DFT results

Task: estimate the HSE06 + spin-orbit coupling result for PtSiSb (Pbca).
Answer: undoped Seebeck coefficient with scattering by density of states (300 K) 396 μV/K, undoped Seebeck coefficient with scattering by density of states (600 K) 71 μV/K and undoped Seebeck coefficient with scattering by density of states (900 K) -7 μV/K

Task: estimate the HSE06 + spin-orbit coupling result for potassium tin arsenide (KSnAs) (P63mc).
Answer: undoped Seebeck coefficient with scattering by density of states (600 K) -708 μV/K and undoped Seebeck coefficient with scattering by density of states (900 K) -457 μV/K

Q: What does r²SCAN + spin-orbit coupling give for CaAu2SnSe4 (I222)?
A: The undoped Seebeck coefficient with scattering by density of states (600 K) is -505 μV/K and the undoped Seebeck coefficient with scattering by density of states (900 K) is -116 μV/K.

Q: What does HSE06 + spin-orbit coupling give for Br2NbSe2 (C2/m)?
A: The undoped Seebeck coefficient with scattering by density of states (900 K) is -504 μV/K.

Q: What does r²SCAN + spin-orbit coupling give for Cd4Te3Se (R3m) (remark: The undoped crystal's own electrons and holes change the coefficient by 10 μV/K or more up to 10¹⁹ per cm³ at 900 K, and the second set's often at heavier doping and lower temperature too. Those values hang on the gap, and on giving electrons and holes the same relaxation time. r2SCAN usually makes a gap too narrow. HSE06 gives these bands a gap of 0.91 eV)?
A: The undoped Seebeck coefficient with scattering by density of states (300 K) is -930 μV/K, the undoped Seebeck coefficient with scattering by density of states (600 K) is -484 μV/K and the undoped Seebeck coefficient with scattering by density of states (900 K) is -328 μV/K.

Task: estimate the r²SCAN + spin-orbit coupling result for copper indium aluminum selenide (Cu2InAlSe4) (I-4) (remark: The undoped crystal's own electrons and holes change the coefficient by 10 μV/K or more up to 10¹⁸ per cm³ at 600 K and up to 10¹⁹ at 900 K, and the second set's often at heavier doping and lower temperature too. Those values, of which some even have their sign reversed, hang on the gap, and on giving electrons and holes the same relaxation time. r2SCAN usually makes a gap too narrow. HSE06 gives these bands a gap of 1.42 eV).
Answer: undoped Seebeck coefficient with scattering by density of states (600 K) -508 μV/K and undoped Seebeck coefficient with scattering by density of states (900 K) -316 μV/K

Q: What does r²SCAN + spin-orbit coupling give for titanium(II) sulfide (P-6m2) (remark: The undoped crystal's own electrons and holes change the coefficient by 10 μV/K or more up to 10²⁰ per cm³ at 300 K, up to 10²¹ at 600 K and up to 10²¹ at 900 K, and the second set's often at heavier doping and lower temperature too. Those values hang on the overlap, and on giving electrons and holes the same relaxation time. r2SCAN can close a real gap. HSE06 gives these bands no gap)?
A: The undoped Seebeck coefficient with scattering by density of states (300 K) is 22 μV/K, the undoped Seebeck coefficient with scattering by density of states (600 K) is 33 μV/K and the undoped Seebeck coefficient with scattering by density of states (900 K) is 30 μV/K.

Task: estimate the r²SCAN + spin-orbit coupling result for BaHgS2 (Pmc21).
Answer: undoped Seebeck coefficient with scattering by density of states (900 K) -807 μV/K